Computed values

HoUSe<sub>4</sub> (C2/m, no. 12) was studied in r2SCAN+rVV10, where its electron effective mass along b equals 3.9 mₑ, its conduction-band effective mass at 8° from the c axis equals 8.6 mₑ and its electron effective mass at 8° from the normal to the bc plane equals 22 mₑ.

Within GGA-PBEsol, the point defect Nb<sub>La</sub> in orthorhombic LaTaO<sub>4</sub> (1 in 4) is found to have an a of 3.810 Å, a unit-cell edge length b of 14.90 Å, a cell parameter along the c axis of 5.474 Å, an avg. dopant–NN distance (9 neighbors) of 2.491 Å and a relative change in mean atomic volume of -4.056 %.

Within r2SCAN+rVV10, AgGaS<sub>2</sub>(101) on a ZnGa<sub>2</sub>O<sub>4</sub>(100) substrate is found to have a shortest interatomic distance across the interface of 1.83 Å and an interface dipole Δ of -0.30 eV.

The neutral point defect V<sub>N</sub> (site 2 of 6) in ScGa<sub>2</sub>Al<sub>3</sub>N<sub>6</sub> (P3m1, no. 156) (36-atom cell) was studied in AM05, where its total spin magnetic moment of the cell equals 1.001 μ_B and its max. atomic spin moment m<sub>s</sub> equals 0.171 μ_B.

Na<sub>6</sub>MnO<sub>4</sub> (P6<sub>3</sub>mc, no. 186) (at 300 K) was studied in r2SCAN+U, where its κ<sub>ph</sub> equals 2.0 W/m-K, its k<sub>L</sub> (no isotope scattering) equals 2.0 W/m-K, its phonon thermal conductivity for a grain size of 100 nm equals 1.7 W/m-K, its thermal diffusivity due to phonons equals 0.72 mm²/s, its heat capacity at constant volume (C<sub>v</sub>) equals 2.71 MJ/(m³ K) and its heat-capacity-weighted relative anharmonic linewidth (% of phonon frequency) equals 6.5.

Within DFT-LDA, FeSi-type PtAl (+1.5% uniaxial strain along [110]) is found to have a mean density of states in a window of roughly ±0.2 eV centred on E<sub>F</sub> of 0.210 states/eV per atom.

Within r2SCAN+rVV10, C<sub>10</sub>H<sub>26</sub>IKN<sub>2</sub>O<sub>6</sub> (P-1, no. 2) is found to have a mean atoms-in-molecules (AIM) charge on K of 0.90 e, a mean atoms-in-molecules (AIM) charge on C of 0.53 e, a mean atoms-in-molecules (AIM) charge on O of -1.28 e, a mean atoms-in-molecules (AIM) charge on N of -1.04 e, a mean atoms-in-molecules (AIM) charge on H of 0.16 e and a mean atoms-in-molecules (AIM) charge on I of -0.73 e.

Sn<sub>2</sub>CoN<sub>2</sub> (I4/mmm, no. 139) was studied in GGA-PBEsol, where its V/N equals 13.8 Å³ per atom.

Within G₀W₀@r2SCAN (with r2SCAN's spin-orbit coupling added), Hg<sub>3</sub>Zn<sub>2</sub>Be<sub>5</sub>Te<sub>10</sub> (C222, no. 21) is found to have a computed smallest direct gap from G0W0 with spin-orbit coupling of 2.10 eV and a computed offset of the smallest direct gap above the band gap in G0W0 with SOC of 0.05 eV.

The point defect Mn<sub>Si</sub> in HP2-SiS<sub>2</sub> (P2<sub>1</sub>/c, no. 14) (site 4e at 0.2 0.13 0.66) was studied in r2SCAN with HSE06 band edges (remark: further charges may be stable), where its number of singly occupied orbitals in the +1 charge state equals 2, its number of singly occupied orbitals in the 0 charge state equals 3, its number of singly occupied orbitals in the -1 charge state equals 4 and its number of singly occupied orbitals in the -2 charge state equals 5.

Sc<sub>4</sub>SbAsSe<sub>2</sub> (P2/m, no. 10) was studied in r2SCAN meta-GGA, where its DOS at E<sub>F</sub> with SOC equals 0.46 per eV per atom.

Within r2SCAN+rVV10, C<sub>6</sub>H<sub>13</sub>N<sub>3</sub>O<sub>9</sub>S<sub>2</sub> (P-1, no. 2) is found to have an energy above hull (E<sub>hull</sub>) of 120 meV/atom, a cohesive energy (E<sub>coh</sub>) of 4.44 eV atom⁻¹ and a D<sub>calc</sub> of 1.79 g/cm^3.

delafossite SmCuO<sub>2</sub> was studied in r2SCAN meta-GGA, where its compression modulus equals 123 GPa.

FrTaCl<sub>6</sub> (C2/c, no. 15) was studied in HSE06 hybrid DFT, where its computed smallest direct gap equals 4.06 eV, its computed E<sub>g</sub> (with SOC) equals 3.95 eV and its computed spin-orbit-corrected direct band-gap energy equals 3.99 eV.

Ni4N (Pm-3m) (-0.8% biaxial strain in the (001) plane) was studied in GGA-PBEsol, where its lowest ω<sub>opt</sub>(Γ) (< 0 if imaginary) equals 96.84 cm^-1.

In5Os(BO3)6 (P-3) was studied in r2SCAN meta-GGA (remark: the magnetic order is undecided), where its maximum on-site magnetic moment equals 0.57 μ_B, its saturation magnetic polarisation J<sub>s</sub> equals 0.04 T and its lowest energy among non-FM spin configurations, referenced to FM equals 0.0 meV per magnetic atom.